| Compound | Space group | System | Method | Result |
|---|---|---|---|---|
| Y$_2$Ni$_4$ZnGe$_3$ | P$\bar{4}$m2, #115 | - | r2SCAN | lightness (L*) 76; a* value 2; color parameter b* 9; C*$_{ab}$ 9 |
| TiO2-II | Pbcn | Si on Ti's site, in the growth that favours it most | r2SCAN with HSE06 band edges | defect formation enthalpy with the Fermi energy at midgap 1.04 eV |
| Cs2LiBaBr5 | Cmc21 | - | r2SCAN + SOC | valence-band spin splitting 0.00 meV; valence-band spin-splitting strength α$_v$ 0.05 eV Å; conduction band spin-splitting energy 0.00 meV |
| UOS | P2$_1$3, #198 | - | r2SCAN | spontaneous magnetization 0.42 T |
| Yb$_5$CuSn$_3$ | P6$_3$/mcm, #193 | - | r2SCAN | average Bader volume of Yb 18.4 Å3; average Bader volume of Cu 24.6 Å3; average Bader volume of Sn 41.2 Å3 |
| ZrRhIn | Pnma, #62 | - | r2SCAN | V$_{zz}$(Zr) 4.23 ×10²¹ V/m²; quadrupole asymmetry parameter for zirconium 0.07; modulus of the zirconium nuclear quadrupole coupling e²Qq/h 18.0 MHz; highest NQR transition frequency for Zr 5.39 MHz; V$_{zz}$(Rh) 12.4 ×10²¹ V/m²; quadrupole asymmetry parameter for rhodium 0.36 |
| Tl$_2$Pb$_2$S$_3$ | R$\bar{3}$m, #166 | - | rev-vdW-DF2 | ΔH$_f$ -0.50 eV atom⁻¹ |
| RuIr$_3$ | Pmmm, #47 | - | PET-OMAD-S (machine-learned potential) | atomic volume 13.9 Å^3/atom |